First-principles data

[r2SCAN with HSE06 band edges] tetragonal cadmium diphosphide, O_P center, site 8b at 0.02 0.02 0.63, in the growth that favours it most (remark: further charges may be stable): formation energy in the +1 charge state with the Fermi level at the valence band maximum = 1.38 eV, formation energy in the 0 charge state with the Fermi level at the valence band maximum = 2.42 eV, formation energy in the -1 charge state with the Fermi level at the valence band maximum = 3.40 eV
[DFT (r2SCAN)] TaV4W3 (Pmmm, No. 47): lightness in the CIE L*a*b* color space = 79, redness (a*) = -1, b* value = 1, colour coordinate C* (CIELAB) = 1
[r2SCAN+rVV10] Nb2MoSe4S2 (R3m, No. 160): Nb 4d orbital occupancy per atom = 4.1, occupied Nb 4d band center relative to the Fermi level = -2.87 eV, Mo 4d orbital occupancy per atom = 5.0, occupied Mo 4d band center relative to the Fermi level = -3.56 eV, Se 4p orbital occupancy per atom = 4.3, occupied Se 4p band center relative to the Fermi level = -2.97 eV
[r2SCAN+rVV10] La4RhAsTe2 (P2/m, No. 10): orbital-resolved DOS at EF for La 5d (eV⁻¹ per La atom) = 1.03, orbital-resolved DOS at EF for La 4f (eV⁻¹ per La atom) = 0.094, orbital-resolved DOS at EF for Rh 4d (eV⁻¹ per Rh atom) = 0.28, orbital-resolved DOS at EF for As 4s (eV⁻¹ per As atom) = 0.003, orbital-resolved DOS at EF for As 4p (eV⁻¹ per As atom) = 0.11, orbital-resolved DOS at EF for Te 5s (eV⁻¹ per Te atom) = 0.009